Calculated properties

## 3C-silicon carbide
PET-OMAD-S (machine-learned potential) results
polycrystalline transverse sound velocity: 7.338 km s⁻¹
elastic-constant Debye temperature T_D: 1104 K
expt.: Debye temperature = 1200 K (3C, 300 K); SiC (phase not stated): transverse speed of sound = 7750 m/s (ceramic, ultrasonic pulse-echo)

## B2AsP in P-4m2
PET-OMAD-S (machine-learned potential) results
polycrystalline transverse sound velocity: 5.314 km s⁻¹
elastic-constant Debye temperature T_D: 749.6 K

## Zr4NiPtGe2Si2 in Cm
PET-OMat-S (machine-learned potential) results
polycrystalline transverse sound velocity: 3.015 km s⁻¹
elastic-constant Debye temperature T_D: 388.5 K

## sodium hafnium zirconium nitride (Na₂HfZr₃N₆) in Cm, no. 8
PBEsol results
polycrystalline transverse sound velocity: 3.721 km s⁻¹
elastic-constant Debye temperature T_D: 527.1 K

## ScMn₂Al₄ intermetallic in I4/mmm, no. 139, constrained to the ScMn₂Ga₄ lattice
PBEsol results
polycrystalline transverse sound velocity: 4.273 km s⁻¹
elastic-constant Debye temperature T_D: 580.1 K